Calculated properties

[r²SCAN+rVV10] Mg2NiP2 (space group Pmc21): unit-cell volume (Z = 2) = 158.8 Å³, volume per atom = 15.88 Å³
[MS-B86bl] KTlS2 (space group I4/mcm): unit-cell volume (Z = 4) = 459.2 Å³, volume per atom = 28.70 Å³
[PBEsol] AuB (space group P-3m1): unit-cell volume (4 atoms) = 49.54 Å³, volume per atom = 12.38 Å³
[r2SCAN] Pt2CdSi (space group Pmmn): unit-cell volume = 140.3 Å³, number of atoms in the cell = 8